{"compound": "ScPo", "space_group": "R3̄m, rhombohedral", "system": "(011̄8) slab", "method": "r2SCAN meta-GGA", "remark": "perhaps lowered by a distortion", "surface energy [J/m²]": 0.5}
{"compound": "Rb₃KOs₂O₈", "space_group": "P3̄m1, trigonal", "method": "r2SCAN meta-GGA", "nearest neighbours (Os–O) [Å]": 1.77, "nearest neighbours (K–O) [Å]": 2.61, "nearest neighbours (Rb–O) [Å]": 2.69}
{"compound": "Ni2Se3", "space_group": "R-3", "method": "r²SCAN+rVV10", "volume [Å³ per atom]": 17}
{"compound": "TiCo₂Pt", "space_group": "P4/mmm, tetragonal", "system": "Au substitutional on Pt (Au(Pt)), 12.5% Au", "method": "GGA-PBEsol", "density of states within about 0.4 eV of the Fermi level [states/eV per atom]": 0.975, "spin polarisation near the Fermi level [%]": -37.37, "net spin moment of the cell [μB]": 11.18, "largest spin moment on one atom [μB]": 0.892}